Task: estimate the hybrid DFT (HSE06) result for the Al5AgSe8 (101) surface (space group P-42m, no. 111) (terminated by Se over Se and 2 Al, from the bulk band edges).
Answer: E_vac − E_CBM 3.85 eV

Task: estimate the DFT (r2SCAN) result for a-Hf24.2Ba13.6O62.1 (remark: a learned potential made the glass).
Answer: ε(0) 17.468